DFT results

Calculations on Ca3NiSn3 (C2/m) with r2SCAN yield a volume of the unit cell (28 atoms) of 732.8 Å³.

Calculations on Ti2GeSi3 (Cm) with PBEsol yield a volume of the unit cell of 171.4 Å³, a number of formula units Z of 2 and a volume per atom of 14.28 Å³.

Calculations on Zr3Pt12Ga (P4/mmm) with r2SCAN yield a volume of the unit cell (16 atoms) of 255.0 Å³.

With HISS+SOC, we obtain for Mo3B4 (Immm) a volume of the unit cell of 131.0 Å³ and a number of formula units Z of 2.

Calculations on PdAuAl4 (R-3m) with PBE yield a volume of the unit cell (hexagonal axes, Z = 3) of 324.8 Å³ and a volume per atom of 18.05 Å³.

With r2SCAN, we obtain for YCo5P3 (Cmcm) a volume of the unit cell of 452.5 Å³ and a number of formula units Z of 4.

With r2SCAN, we obtain for NbReB (Cmcm) a volume of the unit cell (12 atoms) of 149.6 Å³ and a volume per atom of 12.47 Å³.

Calculations on Ca3PbTi4O12 (Pm) with r2SCAN yield a volume of the unit cell of 230.2 Å³ and a number of formula units Z of 1.

With PBEsol, we obtain for Ga4Al2As3P3 (P3m1) a volume of the unit cell (Z = 1) of 257.1 Å³ and a volume per atom of 21.43 Å³.

Calculations on SmPd2Ga3 (P6/mmm) with r2SCAN yield a volume of the unit cell of 105.5 Å³, a number of formula units Z of 1 and a volume per atom of 17.58 Å³.

With MACE-MPA-0 (machine-learned potential), we obtain for TaRhNiMn (I-4m2) (remark: not the ground state) a volume of the unit cell (8 atoms) of 111.8 Å³.

With PBE, we obtain for Al4AsP3 (P-43m) a volume of the unit cell of 171.9 Å³ and a number of formula units Z of 1.

With r2SCAN, we obtain for ScMg2Pd2Zn (Pmc21) a volume of the unit cell of 213.5 Å³ and a number of formula units Z of 2.

Calculations on Fe5Pt3 (Cmmm) with PBEsol yield a volume of the unit cell of 207.4 Å³ and a number of atoms in the cell of 16.

Calculations on Ba3SrNb2O9 (P-3m1) with r2SCAN+rVV10 yield a volume of the unit cell of 235.4 Å³ and a number of formula units Z of 1.

Calculations on Zr2AlGe2Sb (Cmcm) with r2SCAN yield a volume of the unit cell of 475.9 Å³ and a number of formula units Z of 4.

With PBEsol, we obtain for LiHSe (lithium hydrogen selenide) (R3m) a volume of the unit cell (hexagonal axes) of 137.1 Å³ and a number of atoms in the cell of 9.

With r2SCAN+rVV10, we obtain for BeCN2 (I-4m2) a volume of the unit cell of 74.96 Å³, a number of atoms in the cell of 8 and a volume per atom of 9.370 Å³.

With r2SCAN, we obtain for Rb2NbF7 (C2/c) a volume of the unit cell of 685.2 Å³ and a number of formula units Z of 4.

With r2SCAN, we obtain for Si5Ge3Sn2 (Cm) a volume of the unit cell of 467.6 Å³ and a number of formula units Z of 2.

With PET-OMat (a learned potential that was trained on PBE), at its own relaxed structure and not DFT's, we obtain for Co2MnGe (Fm-3m) a volume of the unit cell (Z = 4) of 188.6 Å³ and a volume per atom of 11.79 Å³.

Calculations on DyAs (Fm-3m) with LAK yield a volume of the unit cell (8 atoms) of 202.6 Å³.

Calculations on cubic BZO with r2SCAN+rVV10 yield a volume of the unit cell (Z = 1) of 73.80 Å³.

With PBEsol, we obtain for NbTaC2 (R-3m) a volume of the unit cell (hexagonal axes) of 131.9 Å³ and a number of formula units Z of 3.

With PBE, we obtain for BaLaTe4 (P4/nbm) a volume of the unit cell of 435.7 Å³, a number of formula units Z of 2 and a volume per atom of 36.31 Å³.

Calculations on ZnSnGePAs (P1) with r2SCAN yield a volume of the unit cell (5 atoms) of 109.8 Å³.

With r2SCAN+rVV10, we obtain for LuNiGa2S5 (Pc) a volume of the unit cell (Z = 2) of 367.0 Å³.

Calculations on V2MoRe (Fm-3m) with r2SCAN yield a volume of the unit cell of 224.2 Å³ and a number of atoms in the cell of 16.

Calculations on Cr3Te4 (R-3) with r2SCAN yield a volume of the unit cell (hexagonal axes) of 968.4 Å³ and a number of atoms in the cell of 42.

Calculations on Zr2VN3 (P-6m2) with LDA yield a volume of the unit cell (Z = 1) of 64.02 Å³.

With PBE+D3, we obtain for Li2HgSiTe4 (I-42m) a volume of the unit cell of 477.4 Å³, a number of atoms in the cell of 16 and a volume per atom of 29.84 Å³.

With r2SCAN, we obtain for DyCu3S3 (R-3) a volume of the unit cell (hexagonal axes) of 730.8 Å³ and a number of atoms in the cell of 42.